Computed values

Crystal, Space group, Case, Method, Remark, Result
Mg3Hg2Se5, I-4m2, holes, r2SCAN with spin–orbit coupling, "The undoped crystal's own electrons and holes change the coefficient by 10 μV/K or more up to 10¹⁸ per cm³ at 900 K, and the second set's often at heavier doping and lower temperature too. Those values hang on the gap, and on giving electrons and holes the same relaxation time. r2SCAN usually makes a gap too narrow. HSE06 gives these bands a gap of 1.35 eV", peak thermoelectric power factor per relaxation time at 300 K 9.0 ×10¹⁰ W/(m K² s); peak thermoelectric power factor per relaxation time at 600 K 21 ×10¹⁰ W/(m K² s); peak thermoelectric power factor per relaxation time at 900 K 31 ×10¹⁰ W/(m K² s)
rutile PtO2, P42/mnm, holes, HSE06 with spin–orbit coupling, -, peak thermoelectric power factor per relaxation time at 300 K 5.3 ×10¹⁰ W/(m K² s); peak thermoelectric power factor per relaxation time at 600 K 25 ×10¹⁰ W/(m K² s); peak thermoelectric power factor per relaxation time at 900 K 49 ×10¹⁰ W/(m K² s)
CaO2, Pna21, electrons, r2SCAN with spin–orbit coupling, -, peak thermoelectric power factor per relaxation time at 300 K 32 ×10¹⁰ W/(m K² s); peak thermoelectric power factor per relaxation time at 600 K 47 ×10¹⁰ W/(m K² s); peak thermoelectric power factor per relaxation time at 900 K 51 ×10¹⁰ W/(m K² s)
RbBF4, Pnma, electrons, HSE06 with spin–orbit coupling, -, peak thermoelectric power factor per relaxation time at 600 K 8.8 ×10¹⁰ W/(m K² s); peak thermoelectric power factor per relaxation time at 900 K 16 ×10¹⁰ W/(m K² s)
CuAg₂PTe₄, "I4̄, tetragonal", p-type transport, HSE06 with spin–orbit coupling, -, peak thermoelectric power factor per relaxation time at 300 K for a thermopower magnitude of 100 μV/K or more 3.9 ×10¹⁰ W/(m K² s); peak thermoelectric power factor per relaxation time at 600 K for a thermopower magnitude of 100 μV/K or more 17 ×10¹⁰ W/(m K² s); peak thermoelectric power factor per relaxation time at 900 K for a thermopower magnitude of 100 μV/K or more 38 ×10¹⁰ W/(m K² s)
HgAg₂GeTe₂S₂, "Fmm2, orthorhombic", mobile electrons, r2SCAN with spin–orbit coupling, "The undoped crystal's own electrons and holes change the coefficient by 10 μV/K or more up to 10¹⁸ per cm³ at 300 K, up to 10¹⁹ at 600 K and up to 10²⁰ at 900 K, and the second set's often at heavier doping and lower temperature too. Those values hang on the overlap, and on giving electrons and holes the same relaxation time. r2SCAN can close a real gap. HSE06 gives these bands a gap of 0.43 eV", peak thermoelectric power factor per relaxation time at 600 K for a thermopower magnitude of 100 μV/K or more 9.1 ×10¹⁰ W/(m K² s); peak thermoelectric power factor per relaxation time at 900 K for a thermopower magnitude of 100 μV/K or more 23 ×10¹⁰ W/(m K² s)
HgMgSi₂P₄, "I4̄, tetragonal", mobile electrons, r2SCAN with spin–orbit coupling, -, peak thermoelectric power factor per relaxation time at 300 K 15 ×10¹⁰ W/(m K² s); peak thermoelectric power factor per relaxation time at 600 K 44 ×10¹⁰ W/(m K² s); peak thermoelectric power factor per relaxation time at 900 K 79 ×10¹⁰ W/(m K² s)
Y₂GeO₇C, "P1̄, triclinic", mobile electrons, r2SCAN with spin–orbit coupling, -, peak thermoelectric power factor per relaxation time at 300 K for a thermopower magnitude of 100 μV/K or more 3.3 ×10¹⁰ W/(m K² s)
calcite-type ScBO₃, "R3̄c, rhombohedral", p-type transport, r2SCAN with spin–orbit coupling, -, peak thermoelectric power factor per relaxation time at 300 K 34 ×10¹⁰ W/(m K² s); peak thermoelectric power factor per relaxation time at 600 K 49 ×10¹⁰ W/(m K² s); peak thermoelectric power factor per relaxation time at 900 K 53 ×10¹⁰ W/(m K² s)
AgAlSe2, P42/m, electrons, HSE06 with spin–orbit coupling, -, peak thermoelectric power factor per relaxation time at 300 K for a thermopower magnitude of 100 μV/K or more 3.7 ×10¹⁰ W/(m K² s); peak thermoelectric power factor per relaxation time at 600 K for a thermopower magnitude of 100 μV/K or more 11 ×10¹⁰ W/(m K² s)